Simulation summary

Within DFT (r2SCAN), La2HfN (space group Immm, no. 71) is found to have a volume of the unit cell of 207.9 Å³ and a number of atoms in the cell of 8.